First-principles data

LiBe2AlTe4 (I-42m) by r2SCAN shifted to the HSE06 gap with spin–orbit coupling → calculated onset energy in excess of the band gap Eg 0.77 eV, direct-transition absorption onset at α = 10 × 10⁴ cm⁻¹ 3.71 eV, α_dir(589 nm) 0.00 per μm, maximum theoretical PV efficiency for a 0.5-micrometer-thick absorber (direct absorption only) 2.5 %
SrF3 (P21/m) by r2SCAN shifted to the HSE06 gap → calculated onset energy in excess of the band gap Eg 0.01 eV, direct-transition absorption onset at α = 10 × 10⁴ cm⁻¹ 4.00 eV, α_dir(589 nm) 0.00 per μm, maximum theoretical PV efficiency for a 0.5-micrometer-thick absorber (direct absorption only) 0.0 %
Fe2CrBr8 (Cm, monoclinic) by r2SCAN+U+rVV10 shifted to the HSE06 gap → calculated onset energy in excess of the band gap Eg 0.08 eV, direct-transition absorption onset at α = 10 × 10⁴ cm⁻¹ 1.50 eV, α_dir(589 nm) 9.5 per μm, maximum theoretical PV efficiency for a 0.5-micrometer-thick absorber (direct absorption only) 27.8 %
Sr2LaMoO6 (C2/m, monoclinic) by r2SCAN+U shifted to the HSE06 gap → calculated onset energy in excess of the band gap Eg 1.63 eV, direct-transition absorption onset at α = 10 × 10⁴ cm⁻¹ 3.29 eV, α_dir(589 nm) 0.62 per μm, maximum theoretical PV efficiency for a 0.5-micrometer-thick absorber (direct absorption only) 7.7 %
SrCdSbH (P3m1, trigonal) by r2SCAN shifted to the HSE06 gap → calculated onset energy in excess of the band gap Eg 0.21 eV, direct-transition absorption onset at α = 10 × 10⁴ cm⁻¹ 2.39 eV, α_dir(589 nm) 4.1 per μm, maximum theoretical PV efficiency for a 0.5-micrometer-thick absorber (direct absorption only) 20.6 %
KYZnTe3 (Cmcm) by r2SCAN+rVV10 shifted to the HSE06 gap → calculated onset energy in excess of the band gap Eg 0.22 eV, direct-transition absorption onset at α = 10 × 10⁴ cm⁻¹ 2.86 eV, α_dir(589 nm) 0.00 per μm, maximum theoretical PV efficiency for a 0.5-micrometer-thick absorber (direct absorption only) 14.4 %
Sr4BiSbBr2 (P2/m, monoclinic) by r2SCAN shifted to the HSE06 gap with spin–orbit coupling → calculated onset energy in excess of the band gap Eg 0.18 eV, direct-transition absorption onset at α = 10 × 10⁴ cm⁻¹ 1.91 eV, α_dir(589 nm) 13 per μm, maximum theoretical PV efficiency for a 0.5-micrometer-thick absorber (direct absorption only) 25.8 %
Ho5V2O12 (P-1, triclinic) by r2SCAN+U shifted to the HSE06 gap (remark: 4f levels left out) → calculated onset energy in excess of the band gap Eg 0.00 eV, direct-transition absorption onset at α = 10 × 10⁴ cm⁻¹ 1.80 eV, maximum theoretical PV efficiency for a 0.5-micrometer-thick absorber (direct absorption only) 11.8 %
MgNbVO6 (P42nm, tetragonal) by r2SCAN shifted to the HSE06 gap → calculated onset energy in excess of the band gap Eg 0.42 eV, direct-transition absorption onset at α = 10 × 10⁴ cm⁻¹ 2.83 eV, α_dir(589 nm) 0.00 per μm, maximum theoretical PV efficiency for a 0.5-micrometer-thick absorber (direct absorption only) 9.2 %
RbPb2PuO6 (R3, rhombohedral) by r2SCAN shifted to the HSE06 gap → calculated onset energy in excess of the band gap Eg 0.21 eV, direct-transition absorption onset at α = 10 × 10⁴ cm⁻¹ 2.64 eV, α_dir(589 nm) 0.00 per μm, maximum theoretical PV efficiency for a 0.5-micrometer-thick absorber (direct absorption only) 11.3 %
Fe2OBr3 (C2/m, monoclinic) by r2SCAN+U+rVV10 shifted to the HSE06 gap → calculated onset energy in excess of the band gap Eg 0.01 eV, direct-transition absorption onset at α = 10 × 10⁴ cm⁻¹ 2.39 eV, α_dir(589 nm) 3.5 per μm, maximum theoretical PV efficiency for a 0.5-micrometer-thick absorber (direct absorption only) 26.1 %
Sr2MgBiP (Cmc21) by r2SCAN shifted to the HSE06 gap with spin–orbit coupling → calculated onset energy in excess of the band gap Eg 0.62 eV, direct-transition absorption onset at α = 10 × 10⁴ cm⁻¹ 2.23 eV, α_dir(589 nm) 6.4 per μm, maximum theoretical PV efficiency for a 0.5-micrometer-thick absorber (direct absorption only) 17.0 %
Li4RaBi2 (R-3m) by r2SCAN shifted to the HSE06 gap with spin–orbit coupling → calculated onset energy in excess of the band gap Eg 0.40 eV, direct-transition absorption onset at α = 10 × 10⁴ cm⁻¹ 1.54 eV, α_dir(589 nm) 30 per μm, maximum theoretical PV efficiency for a 0.5-micrometer-thick absorber (direct absorption only) 4.5 %